Simulation summary

Nb4VRu [P4/mmm] by GGA-PBEsol => cell volume (6 atoms) 96.43 Å³
Ta2CoNiSi2 [R3m] by PET-OMat-S (machine-learned potential) => cell volume (hexagonal axes, 18 atoms) 269.4 Å³
In2GaAs3 [P3m1] by GFN1-xTB (tight binding) => cell volume (Z = 2) 313.6 Å³, volume per atom 26.14 Å³
UO2F2 [R-3m] by r2SCAN+rVV10 => cell volume (hexagonal axes, Z = 3) 229.8 Å³
Ti2Nb2C3S [P63/mmc] by r²SCAN => cell volume 189.1 Å³, number of atoms in the cell 16, volume per atom 11.82 Å³
ScWCu2C [P4/nmm] by r²SCAN => cell volume 1027 Å³, number of formula units Z 16
alpha-Ti [P63/mmc] by LDA => cell volume (2 atoms) 32.16 Å³
SbAs [R3m] by optB88-vdW => cell volume (hexagonal axes, Z = 3) 162.7 Å³
Ga3O3N [R-3m] by r²SCAN => cell volume (hexagonal axes, Z = 6) 432.2 Å³
L12 Pt3Ag [Pm-3m] by SevenNet-l3i5 (machine-learned potential) => cell volume 64.39 Å³, number of formula units Z 1, volume per atom 16.10 Å³
BeAgVO4 [I-4] by GGA-PBEsol => cell volume (14 atoms) 177.9 Å³
Bi8WSb3S16Br4 [P-1] by r2SCAN+rVV10 => cell volume 774.1 Å³, number of atoms in the cell 32, volume per atom 24.19 Å³